Calculated properties

Formula	Symmetry	Theory	Atomic volume [Å3/atom]
Cs2CaTe2	Ibam	r2SCAN+rVV10	49.1
Sc₂ZrTlP₂Se₂	R3̄m	r2SCAN meta-GGA	22.0